{"formula": "Mo₂BC (molybdenum borocarbide)", "sg": "Cmcm, No. 63", "xc": "revTPSS", "C33 [GPa]": 588, "C44 [GPa]": 184, "C66 [GPa]": 189}
{"formula": "Sr2Pt5Au5", "sg": "Pmmm", "xc": "DFT-r2SCAN", "ε″ (interband, 0.5 eV)": 26, "ε″ (interband, 0.75 eV)": 19, "ε″ (interband, 1 eV)": 25, "ε″ (interband, 1.25 eV)": 35, "ε″ (interband, 1.5 eV)": 31, "ε″ (interband, 2 eV)": 21}